With PET-OMat-S (machine-learned potential), we obtain for PbSi5Ge6 (C222, No. 21) a cell volume of 562.6 Å³ and a number of atoms in the cell of 24.
Calculations on Ba4LaB3O9Te (C2221, No. 20) with r²SCAN+rVV10 yield a unit cell volume (Z = 4) of 1232 Å³.
With HSE06, we obtain for Ca5P3O12Br (P63/m, No. 176) a unit cell volume of 564.5 Å³ and a number of formula units Z of 2.
With SevenNet-0 (machine-learned potential), we obtain for Ru (Cmcm) a volume of the conventional unit cell of 55.81 Å³ and a number of atoms in the cell of 4.
With r2SCAN, we obtain for MgCdS4C4N4 (Pc, No. 7) a unit cell volume of 652.1 Å³ and a number of formula units Z of 2.
Calculations on FeNaKF4 (I4mm, No. 107) with PBEsol yield a volume of the conventional unit cell of 206.5 Å³, a number of atoms in the cell of 14 and a volume per atom of 14.75 Å³.
Calculations on Cu3PtY4 (Pmm2, No. 25) with r2SCAN yield a cell volume V of 173.9 Å³, a number of atoms in the cell of 8 and a volume per atom of 21.74 Å³.
Calculations on YAB (YAl3(BO3)4) (R32) with r²SCAN+rVV10 yield a cell volume (hexagonal axes) of 535.8 Å³ and a number of formula units Z of 3.
Calculations on monoclinic fergusonite NbLuO4 with optPBE-vdW yield a volume of the conventional unit cell (24 atoms) of 293.8 Å³.
Calculations on Zn6Se5Te (P3m1) with Stillinger-Weber (force field) yield a cell volume of 286.0 Å³ and a number of formula units Z of 1.
With MACE-MPA-0 (machine-learned potential), we obtain for Pb3SnSSe3 (I4mm, No. 107) a conventional cell volume (Z = 2) of 466.6 Å³ and a volume per atom of 29.16 Å³.
Calculations on LiHfPd2 (I4/mmm) with r2SCAN yield a unit cell volume of 125.6 Å³ and a number of formula units Z of 2.
With PBEsol, we obtain for CoMnNbHf (F-43m, No. 216) a cell volume V of 231.8 Å³ and a number of formula units Z of 4.
Calculations on Cu2NiMn3(PO4)6 (P1) with r²SCAN+U yield a volume of the conventional unit cell of 410.8 Å³ and a number of formula units Z of 1.
With LDA, we obtain for Y2SiS (I41/amd, No. 141) a cell volume (Z = 4) of 345.1 Å³.
Calculations on Heusler TiRu2Si with r²SCAN+rVV10 yield a unit cell volume of 210.4 Å³ and a number of formula units Z of 4.
Calculations on InCu2Ta2 (P4/nmm, No. 129) with r2SCAN yield a cell volume (10 atoms) of 163.3 Å³ and a volume per atom of 16.33 Å³.
With r2SCAN, we obtain for La3Sb5O12 (I-43m, No. 217) a volume of the unit cell (80 atoms) of 1402 Å³.
With r2SCAN, we obtain for Rh4Co3Fe (Im-3m, No. 229) a cell volume (16 atoms) of 208.6 Å³.
With r2SCAN, we obtain for Sc4PAsBi2 (P2/m, No. 10) a unit cell volume of 184.7 Å³ and a number of formula units Z of 1.
With r²SCANh, we obtain for InKSe2 (C2/c, No. 15) a unit cell volume of 2050 Å³ and a number of atoms in the cell of 64.
Calculations on MgHgSeTe (R3m, No. 160) with PBEsol yield a volume of the conventional unit cell (hexagonal axes) of 370.3 Å³ and a number of formula units Z of 3.
With RPBE, we obtain for NaCl-type LaAs a unit cell volume of 244.0 Å³ and a number of atoms in the cell of 8.
Calculations on MoWSTe3 (Pmn21, No. 31) with PET-OMAD-S+D3(BJ) (machine-learned potential) yield a unit cell volume of 258.1 Å³ and a number of formula units Z of 2.